Computed values

1. MgSO (space group Imm2, #44): MACE-MPA-0 (machine-learned potential) volume of the conventional unit cell (Z = 2) 88.35 Å³
2. Ga$_{2}$Sn$_{4}$BiAs (gallium tin bismuth arsenide) (space group Aem2, #39): PET-OMat-S (machine-learned potential) volume of the conventional unit cell (Z = 4) 1052 Å³